Computed values

rev-vdW-DF2 run on (110) ordered W0.5Mo0.5Pt2 surface [P4/mmm], 5.8 Å film (remark: doubtful: it includes the strain energy of another functional's geometry) finished: surface energy σ = 2.89 J/m2
DFT (r2SCAN) run on (001) ZrGeSb surface [P4/nmm], outermost layer Sb, subsurface Zr finished: surface energy σ = 0.85 J/m2
DFT (r2SCAN) run on (105) Zr3GeO8 surface [I-42m] finished: surface energy σ = 1.57 J/m2
DFT (r2SCAN) run on (110) Pt3Ge surface [I4/mcm], outermost layer half a layer of Pt, subsurface Pt finished: surface energy σ = 1.71 J/m2
MACE-MPA-0 (machine-learned potential) run on (010) ordered Ge0.75Si0.25C surface [Cm], 9.8 Å film finished: surface energy σ = 0.57 J/m2
DFT (r2SCAN) run on (100) AlSb surface [P42/mnm], 11.2 Å film finished: surface energy σ = 0.43 J/m2
DFT (r2SCAN) run on (10-10) YbHgPb surface [P63/mmc], outermost layer HgPb, subsurface 2 Yb finished: surface energy σ = 0.60 J/m2
DFT (r2SCAN) run on (20-3) PbMg15Te8S8 surface [C2] finished: surface energy σ = 0.45 J/m2
hybrid DFT (HSE06) run on (11-20) Mg3Pd4Al2 surface [P-3m1], 8.7 Å film (remark: doubtful: it includes the strain energy of another functional's geometry) finished: surface energy σ = 1.19 J/m2
DFT (r2SCAN) run on K2Si4O9 [P-1], (111) surface finished: surface energy σ = 0.62 J/m2
r2SCAN+rVV10 run on (001) MnSbS2Br surface [C2/m] finished: surface energy σ = 0.33 J/m2
r2SCAN+rVV10 run on CsKAs [P4/mbm], (001) surface finished: surface energy σ = 0.26 J/m2
DFT (r2SCAN) run on (10-110) BaC2O2N2 surface [R-3c], outermost layer O, subsurface N finished: surface energy σ = 0.35 J/m2
r2SCAN+rVV10 run on (20-1) NiV2Se4 surface [C2/m] finished: surface energy σ = 0.57 J/m2
DFT (r2SCAN) run on (10-2) CuV2O6 surface [P21/c] finished: surface energy σ = 0.60 J/m2
DFT (r2SCAN) run on (10-12) Zr4SnB2N2 surface [P63mc] finished: surface energy σ = 2.06 J/m2